Calculated properties

Compound & Space group & System & Method & Remark & Result \\
\hline
MgCd2S3 & I-4m2 & +0.5% uniaxial strain along [001] & HSE06 hybrid DFT & - & theoretical min. direct gap 2.760 eV \\
Mg13Al14 & Im-3m & - & r2SCAN meta-GGA & - & real part of the dielectric function at 633 nm -42; imaginary relative permittivity (2nk) at 633 nm 17 \\
Fe1 Gd1 O4 & I4₁/amd & - & HSE06 hybrid DFT & - & max abs(m) in Gd atomic spheres 6.90 μB; max abs(m) in Fe atomic spheres 2.33 μB \\
WMo2SiN2 & P4mm & - & LAK & doubtful: it includes the strain energy of another functional's geometry & formation energy -0.07 eV/atom \\
NiB & P63/mmc & - & DFT-LDA & - & lowest zone-center optical phonon frequency (negative if imaginary) 226.5 cm^-1 \\
OsOBr2 & Immm & - & r2SCAN+rVV10 & - & geometric thickness of one layer (without vdW radii) 3.42 Å; d$_{interlayer}$ (bulk) 5.96 Å; shortest interlayer contact distance d$_{min}$ 3.68 Å \\
C$_{8}$H$_{20}$N$_{2}$O$_{4}$ & P$\bar{1}$ & - & r2SCAN+rVV10 shifted to the HSE06 gap & - & direct optical absorption onset E$_{onset}$ at 1 μm⁻¹ 5.55 eV; theoretical absorption onset energy minus bandgap 0.07 eV; direct optical absorption onset E$_{onset}$ at 10 μm⁻¹ 6.02 eV; α at 589 nm (direct transitions only) 0.00 per μm; photovoltaic efficiency limit of a 0.5 μm film from direct optical transitions 0.0 % \\
Fm-3m Cu(111) on Cc Ga2Se3(010), fit 2 & - & - & r2SCAN+rVV10 & - & shortest distance across the interface 2.38 Å; interfacial dipole shift 0.338 eV \\
Ti$_{3}$PdAl$_{4}$ & P4/mmm & - & r2SCAN meta-GGA & - & intraband plasma frequency 3.93 eV; square root of the mean-square Fermi velocity 3.92 ×10⁵ m/s; interconnect figure of merit ρλ 13.2 ×10⁻¹⁶ Ω m²; lowest free-carrier plasma energy 3.70 eV; maximum Drude plasma frequency 4.04 eV; ρλ along the most favorable axis 12.0 ×10⁻¹⁶ Ω m² \\
Ca7RhN6 & Ibam & - & r2SCAN meta-GGA & - & mean local plus induced spin moment per Rh atom 2.58 μB \\
Fr$_{4}$ZnP$_{2}$ & R$\bar{3}$m & - & PET-MAD-S 1.6 (machine-learned potential) & - & lowest zone-center optical phonon frequency (negative if imaginary) 33.61 cm^-1 \\
ScMgCo$_{4}$ & F$\bar{4}$3m & - & r2SCAN meta-GGA & - & intraband plasma frequency 4.56 eV; square root of the mean-square Fermi velocity 3.21 ×10⁵ m/s; interconnect figure of merit ρλ 9.06 ×10⁻¹⁶ Ω m²; spin polarisation of the current 31 % \\
Zr$_{2}$Nb$_{4}$Mn$_{7}$ & R$\bar{3}$m & double counting: fixed, bands: pbesol, kelvin: 600 & PBEsol+DMFT at 600 K with a fixed double counting & - & minimum of the magnetic-ion character at the VBM and at the CBM (DMFT, 0 if gapless or if the gap is set by a wide band) 0.00 % \\
La$_{3}$Au$_{3}$Sb$_{4}$ & I$\bar{4}$3d & calculated at 600 K & r2SCAN+rVV10 & - & median phonon group velocity (heat-carrying modes) 2.0 km/s \\
ZnTe0.6875Se0.3125–Al0.25In0.75As heterointerface, pseudomorphic on ZnTe0.6875Se0.3125(110) & - & - & HSE06 + spin-orbit coupling & this method failed a lab check: barrier for electrons & CBM of Al0.25In0.75As relative to ZnTe0.6875Se0.3125 -0.829 eV \\
VAu & P4/nmm & at 4 GPa & DFT-LDA & - & density of electronic states g(E) within roughly 0.2 eV on either side of the Fermi level 1.356 states/eV per atom; Fermi-surface average of v$_{F}$ 2.055 10⁵ m/s; spin polarisation in the vicinity of the Fermi level 5.20 %; highest spin magnetic moment among all atomic sites 0.229 μB \\
chromium(III) fluoride & C2/m & - & r2SCAN+U+rVV10 & - & b-axis electron effective mass 3.4 m0; effective mass m$_{n}$* for electrons 2° away from the a axis 3.9 m0; electron effective mass at 2° from the normal to the ab plane 10 m0 \\
ordered Zr$_{0.5}$Ti$_{1.5}$Sb & Pmc2$_{1}$ & - & r2SCAN meta-GGA & - & antiferromagnetic-to-paramagnetic transition temperature 357 K; T$_{MFA}$ 442 K; magnon band width 320 meV; maximum magnon velocity 86 km/s \\
Ti$_{2}$VMn$_{5}$B$_{2}$ & P4/mbm & - & r2SCAN meta-GGA & - & DOS(E$_{F}$) 0.44 per eV per atom \\
Y3PTe2 & P-3m1 & - & HSE06 hybrid DFT & - & theoretical bandgap energy 0.00 eV \\
Pb(100) (Fm$\bar{3}$m)/CuCl(100) (F$\bar{4}$3m) & - & - & r2SCAN+rVV10 with HSE06 band edges & this method failed a lab check: a barrier's change between two metals on one substrate & electron injection barrier 1.35 eV; hole injection barrier 1.01 eV \\
Hf$_{2}$ZrNi$_{2}$Pd$_{2}$P$_{4}$ & Pm & - & r2SCAN meta-GGA & - & electron occupation of the 5d subshell per hafnium atom 3.1; occupied Hf 5d band center relative to the Fermi level -3.54 eV; electron occupation of the 4d subshell per zirconium atom 3.2; occupied Zr 4d band center relative to the Fermi level -3.41 eV; electron occupation of the 3d subshell per nickel atom 8.9; occupied Ni 3d band center relative to the Fermi level -2.66 eV \\
C$_{9}$H$_{8}$N$_{3}$O$_{5}$SV & P2$_{1}$/m & - & r2SCAN+rVV10 & - & average partial charge on vanadium by Bader partitioning 2.20 e; average partial charge on carbon by Bader partitioning 0.33 e; average partial charge on oxygen by Bader partitioning -1.10 e; average partial charge on nitrogen by Bader partitioning -0.89 e; average partial charge on hydrogen by Bader partitioning 0.32 e; average partial charge on sulfur by Bader partitioning 0.45 e \\
K$_{2}$SrNpTe$_{4}$ & P2/m & - & r2SCAN+rVV10 & - & total magnetic moment per atom 0.00 μB per atom \\